Calculated properties

r2SCAN+rVV10, against HSE06's band edges run on CdI2-type SiS2 [P-3m1], B_Si finished: energy separation between the deepest defect level and the nearest band edge = 1.04 eV, donor energy level below the bottom of the conduction band = 1.31 eV, dopant acceptor level above the VBM = 1.04 eV
r2SCAN, against HSE06's band edges run on cubic diamond (C), Zn_C finished: energy separation between the deepest defect level and the nearest band edge = 2.27 eV